{"compound": "FeB-type TiB", "method": "r²SCAN", "Ti a-axis RMS displacement at 298 K [Å]": 0.051, "RMS atomic displacement (Ti, b axis, 298 K) [Å]": 0.052, "Ti c-axis RMS displacement at 298 K [Å]": 0.051, "B a-axis RMS displacement at 298 K [Å]": 0.062, "RMS atomic displacement (B, b axis, 298 K) [Å]": 0.057, "B c-axis RMS displacement at 298 K [Å]": 0.065}
{"compound": "Nd₂TeS₂", "space_group": "P3̄m1, #164", "method": "r2SCAN+rVV10", "Nd c-axis RMS displacement at 298 K [Å]": 0.095, "√⟨u_⊥c²⟩ of Nd at 298 K [Å]": 0.097, "Te c-axis RMS displacement at 298 K [Å]": 0.089, "√⟨u_⊥c²⟩ of Te at 298 K [Å]": 0.102, "S c-axis RMS displacement at 298 K [Å]": 0.096, "√⟨u_⊥c²⟩ of S at 298 K [Å]": 0.099}